Calculated properties

[VASP (PBE)] Tl in the Cu matrix at −0.3 GPa and a temperature of 330 °C (remark: positive pressure is hydrostatic tension): solute-vacancy binding energy = 0.392 eV, solute's relaxation volume = 13.7 Å³, activation energy of the solute's diffusion = 1.47 eV, log10 of the solute's D in cm²/s = -14.35